Computed values

Calculations on K2ZnHfSeS3 in Cm, monoclinic (elements: metals) with r²SCAN yield a minimum swap energy ΔE_swap over pairs of unlike atoms of 1.86 eV.
With r²SCAN, we obtain for Ca3CuGa2P3S in R-3m, rhombohedral (elements: metals) a minimum swap energy ΔE_swap over pairs of unlike atoms of 2.07 eV.
With r²SCAN, we obtain for Co2Ni5Al in P4/mmm (elements: metals) a minimum swap energy ΔE_swap over pairs of unlike atoms of 0.16 eV.